DFT results

[MACE-MPA-0 (machine-learned potential)] CaAg5 (space group No. 216): volume of the unit cell (Z = 4) = 499.5 Å³
[HSE12s] In4GaP4Bi (space group No. 44): volume of the conventional unit cell (20 atoms) = 531.9 Å³, volume per atom = 26.60 Å³
[PBEsol] PbY2ZrO6 (space group R32): unit cell volume (hexagonal axes, Z = 3) = 440.9 Å³, volume per atom = 14.70 Å³
[mBEEF] GaScAl2N4 (space group Cm): cell volume = 149.7 Å³, number of formula units Z = 2
[EAM (force field)] MgZrNi2 (space group No. 225): conventional cell volume (16 atoms) = 256.1 Å³, volume per atom = 16.01 Å³
[MS-B86bl] MnRu2Li (space group No. 225) (remark: not the ground state; doubtful): volume of the unit cell = 197.1 Å³, number of formula units Z = 4
[r2SCAN] Ta14Te7Se19 (space group R3): unit cell volume (hexagonal axes) = 2783 Å³, number of formula units Z = 3
[r2SCAN] CsCoP (space group No. 129): unit cell volume (Z = 2) = 180.6 Å³
[r2SCAN+rVV10] antifluorite Na2S (space group No. 225): volume of the unit cell (Z = 4) = 272.6 Å³, volume per atom = 22.72 Å³
[r2SCAN+rVV10] SrSnTe2 (space group No. 166): unit-cell volume (hexagonal axes, 12 atoms) = 418.3 Å³
[r2SCAN] W3ReGa (space group No. 129): volume of the conventional unit cell = 152.9 Å³, number of atoms in the cell = 10
[MACE-MPA-0 (machine-learned potential)] BaLaAgO4 (space group No. 107): volume of the unit cell = 222.7 Å³, number of formula units Z = 2, volume per atom = 15.91 Å³